Computed values

According to r²SCAN, the Sc-Zr-Zn compound Sc<sub>4</sub>ZrZn in P4/mmm, no. 123 has an absorptive part of the interband relative permittivity at 0.5 eV of 80, an absorptive part of the interband relative permittivity at 0.75 eV of 53, an absorptive part of the interband relative permittivity at 1 eV of 35, an absorptive part of the interband relative permittivity at 1.25 eV of 29, an absorptive part of the interband relative permittivity at 1.5 eV of 22 and an absorptive part of the interband relative permittivity at 2 eV of 13.

According to r2SCAN with spin–orbit coupling, free holes in BaF<sub>4</sub>GeO in Pbcm, no. 57 has a maximum PF/τ at 300 K of 21 ×10¹⁰ W/(m K² s), a maximum PF/τ at 600 K of 29 ×10¹⁰ W/(m K² s) and a maximum PF/τ at 900 K of 33 ×10¹⁰ W/(m K² s).

At the r2SCAN+U level, K<sub>9</sub>Co<sub>7</sub>O<sub>16</sub> (potassium cobalt oxide) in C2, no. 5 shows a K<sub>0</sub> of 44 GPa.

According to r2SCAN+rVV10, SrCd2Br6·8H2O in P21212 has an effective mass of holes in the a direction of 1.6 m_0, a hole mass parallel to the c-axis of 5.0 m_0 and a hole effective mass along [010] of 19 m_0.

According to BEEF-vdW, the Nb-Zn compound Nb<sub>4</sub>Zn in Fmmm, no. 69 (lattice parameters set to Nb<sub>4</sub>Au values) has a DOS within ~0.2 eV of E<sub>F</sub> of 0.977 states/eV per atom.

According to r2SCAN+U, Sc<sub>2</sub>TiVO<sub>6</sub> (scandium titanium vanadium oxide) in R3, no. 146 (for T = 600 K) has a phonon thermal conductivity of 5.7 W m⁻¹ K⁻¹, a k<sub>L</sub> (no isotope scattering) of 5.7 W m⁻¹ K⁻¹, a lattice contribution to the thermal conductivity with 100 nm grains of 4.3 W m⁻¹ K⁻¹, a lattice thermal diffusivity (D<sub>lat</sub>) of 1.6 mm²/s, a C<sub>V</sub> of 3.48 MJ/(m³ K) and an anharmonic linewidth/frequency (heat-capacity-weighted, %) of 3.5.

According to r2SCAN+rVV10, Zr-Ti-O glass (cation ratio Zr:Ti = 64:36) (remark: a learned potential made the glass; this method failed its lab check; its conductivities tend to be low) has a vibrational thermal conductivity at 100 K in the Allen–Feldman model of 0.507 W m⁻¹ K⁻¹, a vibrational thermal conductivity at 150 K in the Allen–Feldman model of 0.739 W m⁻¹ K⁻¹, a vibrational thermal conductivity at 200 K in the Allen–Feldman model of 0.906 W m⁻¹ K⁻¹, a vibrational thermal conductivity at 250 K in the Allen–Feldman model of 1.02 W m⁻¹ K⁻¹, a vibrational thermal conductivity at 400 K in the Allen–Feldman model of 1.21 W m⁻¹ K⁻¹ and a vibrational thermal conductivity at 500 K in the Allen–Feldman model of 1.27 W m⁻¹ K⁻¹.

According to r2SCAN+U+rVV10, FeOBr in Pmmn has a K<sub>0</sub> of 44 GPa.

At the PBEsol level, TiTaAgC in R3m shows an elastic constant C<sub>13</sub> of 111.9 GPa, an elastic constant C<sub>33</sub> of 258.6 GPa, an elastic constant C<sub>44</sub> of 31.84 GPa, an orientationally averaged unscreened plasma frequency of 1.670 eV, a Drude plasma frequency for light polarized in the basal plane of 1.777 eV and a ħω_p,c of 1.431 eV.

According to HISS, the Hf-Ti-Zr-Ga compound HfTiZr<sub>4</sub>Ga<sub>4</sub> in P4/m, no. 83 has a DOS within ~0.2 eV of E<sub>F</sub> of 0.375 states/eV per atom, a spin polarisation in the vicinity of the Fermi level of 1.09 % and a largest atomic spin magnetic moment of 1.599 Bohr magnetons.

At the r²SCAN level, Ga6N2As3Sb in Pmm2 shows a formation enthalpy of -0.23 eV/atom.

According to r2SCAN+U, NiCr<sub>15</sub>O<sub>24</sub> (nickel chromium oxide) in R3, no. 146 has a cell volume per atom of 9.7 Å³ per atom.